With r²SCAN+rVV10, we obtain for Tl₂SnCl₅F (I4mm) an energy above hull of 20 meV/atom, a cohesive energy of 3.22 eV/atom, a density of 5.19 g/cm³ and a formation energy with spin-orbit coupling of -1.441 eV/atom.

With r²SCAN+U+rVV10, we obtain for HgVCl₂ (P3̄m1) an energy above hull of 61 meV/atom, a density of 5.44 g/cm³ and a formation energy with spin-orbit coupling of -1.136 eV/atom.

Calculations on Sn3(P2O7)2 (P-1) with r²SCAN+rVV10 yield an energy above hull of 47 meV/atom, a cohesive energy of 5.21 eV/atom, a density of 3.68 g/cm³ and a formation energy with spin-orbit coupling of -2.132 eV/atom.

With r²SCAN, we obtain for LiGd₄AuO₈ (Cmmm) an energy above hull of 15 meV/atom, a cohesive energy of 6.08 eV/atom, a density of 8.72 g/cm³ and a formation energy with spin-orbit coupling of -2.954 eV/atom.

Calculations on C40H28O2P2 (P-1) with r²SCAN+rVV10 yield an energy above hull of 158 meV/atom, a cohesive energy of 5.42 eV/atom and a density of 1.39 g/cm³.

With r²SCAN, we obtain for Li2CaCdCl6 (R3) an energy above hull of 19 meV/atom, a cohesive energy of 3.45 eV/atom and a density of 2.79 g/cm³.

With r²SCAN+U, we obtain for K4GdNp3O12 (C2/m) (remark: One compound that might be among its lowest competing phases, GdNp5O12 (structure by analogy, space group C2/m, with 18 atoms in its primitive cell), went uncalculated, so the energy above the hull may be too low) an energy above hull of 1 meV/atom.

Calculations on HgNp(PO4)2 (C2/m) with r²SCAN+U yield an energy above hull of 0.0 meV/atom and a density of 5.54 g/cm³.

With r²SCAN, we obtain for NaCuGaF6 (P-31c) an energy above hull of 18 meV/atom, a cohesive energy of 4.03 eV/atom and a density of 4.00 g/cm³.

With r²SCAN+rVV10, we obtain for Am(H₂SO₄)₂(HSO₄)₂ (P1̄) an energy above hull of 73 meV/atom, a cohesive energy of 4.21 eV/atom, a density of 3.35 g/cm³ and a formation energy with spin-orbit coupling of -1.435 eV/atom.

Calculations on Sr3CaHf4O12 (Pm) with r²SCAN yield an energy above hull of 8 meV/atom, a cohesive energy of 6.99 eV/atom, a density of 7.48 g/cm³ and a formation energy with spin-orbit coupling of -3.642 eV/atom.

With r²SCAN, we obtain for Li₇N₂Br (Cmmm) an energy above hull of 4 meV/atom, a cohesive energy of 2.91 eV/atom and a density of 1.99 g/cm³.

When Cu2FeGeS4 (tetragonal, I-42m) is measured, the density is 4.25 g/cm³ (experimental density). With r²SCAN, we obtain for Cu₂FeGeS₄ (Pmn2₁) an energy above hull of 9 meV/atom, a cohesive energy of 3.98 eV/atom and a density of 4.31 g/cm³.

With r²SCAN+U, we obtain for CoRuO₄ (P2₁/c) an energy above hull of 38 meV/atom and a density of 6.04 g/cm³.

As measured, NaNbO3 (orthorhombic, Pbcm) has a density of 4.55 g/cm³. Calculations on ilmenite-type NaNbO3 (R-3) with r²SCAN yield an energy above hull of 0.0 meV/atom, a cohesive energy of 5.95 eV/atom and a density of 4.25 g/cm³.

Calculations on Cs₂PrNdS₄ (P2/m) with r²SCAN+rVV10 (remark: 4f levels left out) yield an energy above hull of 3 meV/atom and a density of 4.53 g/cm³.

Calculations on Rb3N2F9 (P321) with r²SCAN+rVV10 yield an energy above hull of 109 meV/atom, a cohesive energy of 2.90 eV/atom and a density of 2.64 g/cm³.

Calculations on Ca₂MgTeO₆ (C2/m) with r²SCAN yield an energy above hull of 19 meV/atom, a cohesive energy of 5.05 eV/atom, a density of 4.65 g/cm³ and a formation energy with spin-orbit coupling of -2.524 eV/atom.

As measured, FeSO4 (orthorhombic) has a density of 3.65 g/cm³ (298 K). With r²SCAN+U, we obtain for iron(II) sulfate (Pnma) an energy above hull of 0.0 meV/atom and a density of 3.53 g/cm³.

Calculations on Na₄Rh₃VS₈ (R3̄m) with r²SCAN yield an energy above hull of 21 meV/atom, a cohesive energy of 4.07 eV/atom and a density of 4.13 g/cm³.

With r²SCAN+rVV10, we obtain for ordered Cs₀.₅Li₀.₅NpSe₂ (Cmcm) an energy above hull of 0.0 meV/atom, a cohesive energy of 4.64 eV/atom, a density of 6.59 g/cm³ and a formation energy with spin-orbit coupling of -1.662 eV/atom.

Experiment gives Ca3N2 (β, pseudohexagonal) a density of 2.67 g/cm³ (theoretical density). With r²SCAN, we obtain for calcium nitride (C2/m) an energy above hull of 39 meV/atom, a cohesive energy of 4.08 eV/atom and a density of 2.88 g/cm³.

With r²SCAN, we obtain for Y₂MnN₃ (Immm) an energy above hull of 28 meV/atom, a cohesive energy of 5.78 eV/atom and a density of 5.92 g/cm³.

With r²SCAN+U, we obtain for Co₃P₆O₂₀ (C222₁) an energy above hull of 88 meV/atom and a density of 2.78 g/cm³.

Calculations on Na₂MgGeO₄ (Pc) with r²SCAN yield an energy above hull of 0.0 meV/atom, a cohesive energy of 4.60 eV/atom and a density of 3.22 g/cm³.

With r²SCAN, we obtain for Mg₂SiS₄ (I4̄2m) an energy above hull of 53 meV/atom, a cohesive energy of 4.12 eV/atom and a density of 2.08 g/cm³.

Calculations on ZrSe₂S (P2₁/m) with r²SCAN+rVV10 yield an energy above hull of 0.0 meV/atom, a cohesive energy of 4.95 eV/atom and a density of 5.13 g/cm³.

With r²SCAN+rVV10, we obtain for GdAg3Br6 (C2) an energy above hull of 24 meV/atom, a cohesive energy of 3.35 eV/atom and a density of 5.71 g/cm³.

With r²SCAN, we obtain for CsTlCeF₆ (P312) an energy above hull of 64 meV/atom, a cohesive energy of 4.64 eV/atom, a density of 4.37 g/cm³ and a formation energy with spin-orbit coupling of -3.286 eV/atom.

With r²SCAN+rVV10, we obtain for Cs₄TiS₄ (P4₂/nmc) an energy above hull of 0.0 meV/atom, a cohesive energy of 3.84 eV/atom and a density of 3.58 g/cm³.

With r²SCAN, we obtain for DyLuCu₂O₂Se₂ (P4mm) (remark: 4f levels left out) an energy above hull of 25 meV/atom and a density of 8.48 g/cm³.

With r²SCAN, we obtain for PdCrSnO₆ (P4₂nm) an energy above hull of 69 meV/atom, a cohesive energy of 4.54 eV/atom, a density of 6.43 g/cm³ and a formation energy with spin-orbit coupling of -1.440 eV/atom.